Computed values

| Formula | Space group | Method | Cell volume [Å³] | Number of atoms in the cell |
|---|---|---|---|---|
| InHf3N2 | P63/mmc, no. 194 | r²SCAN | 179.3 | 12 |